Within CCSD(T) embedded in RPA+, gold interstitial migration in α-quartz SiO2 (1- charge state) (remark: this method missed its lab check) is found to have an energy barrier to migration along [0 0 1] of 0.38 eV.
Within r²SCAN, lanthanum interstitial migration in tetragonal SnO (space group P4/nmm) (3+ charge state) (remark: In r2SCAN a form with the displaced host atom further from the guest, or the host further rearranged, lies up to 0.3 eV below the lowest compact form) is found to have an energy barrier for migration within the (0 0 1) plane of 1.50 eV.
Within r²SCAN, Au migration by the interstitial mechanism in BN (space group F-43m) (zinc-blende, charge +1) is found to have a barrier to long-range migration in three dimensions of 3.71 eV.
Sodium interstitial migration in ordered ferroelectric ZrHfO4 (1+ charge state) was studied in r²SCAN (remark: this method missed its lab check), where its energy barrier to migration along [1 0 0] equals 2.11 eV.
Within r²SCAN, phosphorus interstitial migration in bixbyite Y2O3 (space group Ia-3) (1- charge state) is found to have a barrier to long-range migration in three dimensions of 1.20 eV.
Within CCSD(T) embedded in RPA+, copper interstitial migration in α-quartz GeO2 (1+ charge state) (remark: this method missed its lab check) is found to have an energy barrier to migration along [0 0 1] of 0.14 eV.
O migration by the interstitial mechanism in C (diamond-cubic, charge 0) was studied in RPA+ on r2SCAN's orbitals (remark: r2SCAN's own value at that k-point differs by 0.53 eV from that with the cell's usual sampling, so the defect's levels disperse or its state differs), where its E_mig for diffusion in three dimensions equals 3.20 eV.
Within RPA+ on HSE06's orbitals, manganese interstitial migration in β-Si3N4 (2+ charge state, unpaired electrons: 5) (remark: In this method r2SCAN's two structures are level within 0.03 eV, so they probably aren't its own minimum and saddle, and its own barrier may be higher; this method missed its lab check) is found to have an energy barrier to migration along [0 0 1] of 0.00 eV.
B migration by the interstitial mechanism in HfO2 (polar orthorhombic, charge -1) was studied in CCSD(T) embedded in RPA+ (remark: this method missed its lab check), where its energy barrier to migration along [1 0 0] equals 1.19 eV.
Within RPA+ on HSE06's orbitals, iron interstitial migration in ordered zinc blende SiGe (1+ charge state, unpaired electrons: 3) (remark: The search reached its limit of time before it had tried every likely hop, so a lower path is likelier than usual) is found to have an E_mig for diffusion in three dimensions of 0.59 eV.
Sulfur interstitial migration in zircon-type ZrSiO4 (space group I4_1/amd) (2- charge state) was studied in r²SCAN (remark: In r2SCAN a form with the displaced host atom further from the guest, or the host further rearranged, lies up to 0.7 eV below the lowest compact form), where its migration energy (Em) parallel to [0 0 1] equals 0.31 eV and its upper bound on the 3D migration barrier equals 0.44 eV.
P migration by the interstitial mechanism in Al2O3 (space group R-3c) (corundum, charge +5) was studied in r²SCAN (remark: r2SCAN's barrier changed by +0.91 eV from the smaller supercell to the larger, so it may not be converged in the cell's size), where its barrier to long-range migration in three dimensions equals 3.81 eV.
Migration of the boron vacancy in Fe2B7 (space group Pbam) (path: the easiest) was studied in r2SCAN on a learned potential's paths, where its barrier height for migration equals 0.64 eV.
Chromium interstitial migration in β-Ga2O3 (3+ charge state, unpaired electrons: 3) was studied in HSE (remark: In r2SCAN a form with the displaced host atom further from the guest, or the host further rearranged, lies up to 0.3 eV below the lowest compact form; By the program's test, r2SCAN's top is a crossing of two electronic states, and not a smooth saddle; this method missed its lab check), where its energy barrier to migration along [0 0 1] equals 1.37 eV.
Within r²SCAN, boron interstitial migration in fluorite-type CoSi2 (space group Fm-3m) (remark: The final single points moved r2SCAN's barrier by -0.30 eV, so it depends on the k-points, or on which electronic state a run finds; In r2SCAN a form with the displaced host atom further from the guest, or the host further rearranged, lies up to 0.7 eV below the lowest compact form) is found to have a barrier to long-range migration in three dimensions of 1.78 eV.
Within RPA+ on HSE06's orbitals, iron interstitial migration in 4H-SiC (neutral charge state, unpaired electrons: 2) (remark: this method missed its lab check) is found to have a (0 0 1) in-plane migration barrier of 2.13 eV.
Nitrogen interstitial migration in ordered zinc blende GaInAs2 (space group P-4m2) (neutral charge state, unpaired electrons: 1) was studied in HSE (remark: In r2SCAN, at the highest saddle, a mostly filled level lies 0.45 eV above the host's conduction edge, so with that method's gap the defect may not hold this charge there), where its energy barrier for migration within the (0 0 1) plane equals 0.79 eV.
Within HSE, vacancy-assisted diffusion of substitutional lanthanum on indium sites in bixbyite In2O3 (space group Ia-3) (3- charge state) is found to have a barrier to long-range migration in three dimensions of 2.38 eV and a max. ETS over solute jumps of 1.86 eV.